DFT results

Within r²SCAN, Ba4MnFeNbSbO12 (P42mc) is found to have a unit-cell volume (Z = 2) of 537.2 Å³. RbPt4Si4 (I4/m) was studied in r²SCAN, where its unit-cell volume (Z = 2) equals 330.8 Å³. Ga2Al2SbAs3 (R3m) was studied in PBEsol, where its unit-cell volume (hexagonal axes) equals 1166 Å³ and its number of formula units Z equals 6. B$_3$O$_4$NH$_2$ (C2, #5) was studied in HSE06, where its unit-cell volume (Z = 2) equals 126.4 Å³. Within HSE06, AcLa$_2$O$_4$Br (P4/mmm, #123) is found to have a unit-cell volume (Z = 1) of 167.1 Å³. Within r²SCAN, RuZn$_3$ (Pm$\bar{3}$m, #221) is found to have a unit-cell volume (4 atoms) of 53.40 Å³. LaZn$_3$Si (P4mm, #99) was studied in PBEsol, where its unit-cell volume (5 atoms) equals 91.22 Å³. Within r²SCAN, Ba$_2$SbSnP (P2$_1$/m, #11) is found to have a unit-cell volume (10 atoms) of 381.4 Å³. HfONH (Pnma, #62) was studied in r2SCAN+D4, where its unit-cell volume equals 170.4 Å³ and its number of formula units Z equals 4. Within r²SCAN, Ag$_3$AlS$_4$ (Pmm2, #25) is found to have a unit-cell volume (Z = 1) of 174.1 Å³. Within PBE, Fe$_3$Ni$_2$In$_8$ (I$\bar{4}$2m, #121) is found to have a unit-cell volume (52 atoms) of 990.6 Å³. Within HSE06, Ga$_2$GeO$_5$ (Pnnm, #58) is found to have a unit-cell volume of 394.2 Å³, a number of formula units Z of 4 and a volume per atom of 12.32 Å³. AgGe$_2$Te$_3$ (P$\bar{3}$m1, #164) was studied in r2SCAN+rVV10, where its unit-cell volume (Z = 1) equals 151.5 Å³ and its volume per atom equals 25.25 Å³. Within r²SCAN, CaAg$_2$SiSTe$_3$ (Cm, #8) is found to have a unit-cell volume (16 atoms) of 471.0 Å³. Within r²SCAN, NbW$_3$ (P4$_2$/mmc, #131) is found to have a unit-cell volume of 132.7 Å³ and a number of formula units Z of 2. CdCoO$_2$ (Pmmm, #47) was studied in PBE, where its unit-cell volume equals 47.70 Å³ and its number of atoms in the cell equals 4. Pt$_3$Ge$_2$ (P$\bar{3}$m1, #164) was studied in PBEsol, where its unit-cell volume (5 atoms) equals 83.97 Å³. Within r2SCAN+U, K2NaPu3O12 (R-3m) is found to have a unit-cell volume (hexagonal axes, Z = 3) of 876.4 Å³. iron germanium sulfide (P$\bar{4}$2m, #111) was studied in r²SCAN, where its unit-cell volume (Z = 1) equals 143.2 Å³. Within r²SCAN, V$_6$Cr$_5$Fe (Immm, #71) is found to have a unit-cell volume of 303.4 Å³ and a number of formula units Z of 2. TaCoNi$_2$Si$_5$ (Imm2, #44) was studied in PBEsol, where its unit-cell volume equals 245.4 Å³ and its number of atoms in the cell equals 18. TaNb3O8 (Cmmm) was studied in PBE, where its unit-cell volume equals 286.5 Å³, its number of formula units Z equals 2 and its volume per atom equals 11.94 Å³. Within r²SCAN, RePdO$_4$ (P2$_1$/c, #14) is found to have a unit-cell volume (12 atoms) of 133.0 Å³. Within r²SCAN, Bi$_2$O$_2$(SeO$_3$) (Cc, #9) is found to have a unit-cell volume (Z = 4) of 467.8 Å³. Within PBEsol, Mn$_2$Co$_2$N (Cmmm, #65) is found to have a unit-cell volume (Z = 2) of 99.20 Å³. Within MACE-MPA-0+D3(BJ) (machine-learned potential), AgNO3 (R-3c) is found to have a unit-cell volume (hexagonal axes, 30 atoms) of 410.2 Å³ and a volume per atom of 13.67 Å³. Ta$_2$NbAsP$_2$ (Amm2, #38) was studied in LDA, where its unit-cell volume equals 188.8 Å³, its number of atoms in the cell equals 12 and its volume per atom equals 15.74 Å³. orthorhombic BaI2 (Pnma) was studied in revPBE, where its unit-cell volume equals 574.6 Å³ and its number of atoms in the cell equals 12. Within PBE, LiAg$_3$ (P6$_3$/mmc, #194) is found to have a unit-cell volume (8 atoms) of 137.0 Å³. PtCdSi (Pnma, #62) was studied in r²SCAN, where its unit-cell volume equals 201.8 Å³ and its number of atoms in the cell equals 12. Na$_3$In$_2$GaO$_6$ (P$\bar{3}$1m, #162) was studied in r²SCAN, where its unit-cell volume equals 143.2 Å³, its number of formula units Z equals 1 and its volume per atom equals 11.93 Å³. Within r²SCAN, Hf2TiWC4 (P2/m) is found to have a unit-cell volume of 90.00 Å³ and a number of formula units Z of 1.